- TaNi4Cu [F-43m, no. 216]: DFT-r2SCAN cell volume (Z = 4) 281.4 Å³
- ZnInPSe [R3m, no. 160]: N12 cell volume (hexagonal axes) 287.1 Å³, number of formula units Z 3, volume per atom 23.92 Å³
- Rb2NaRhI4Br2 [C2/m, no. 12]: r2SCAN+D3(BJ) cell volume 723.0 Å³, number of formula units Z 2, volume per atom 36.15 Å³
- α-LiMgP: rSCAN cell volume 213.0 Å³, number of formula units Z 4, volume per atom 17.75 Å³